Q: What does SevenNet-0 (machine-learned potential) give for L12 uranium trialuminide?
A: The unit cell volume (4 atoms) is 77.37 Å³.

Q: What does SevenNet-l3i5 (machine-learned potential) give for Cs2Pt3S2Se2 in Fmm2?
A: The volume of the unit cell is 1087 Å³ and the number of formula units Z is 4.

Task: estimate the LDA result for AlInPSb in P2221, No. 17.
Answer: unit cell volume 210.5 Å³, number of formula units Z 2 and volume per atom 26.32 Å³

Q: What does r²SCAN give for MgSe in P-62m?
A: The unit cell volume (Z = 3) is 160.4 Å³.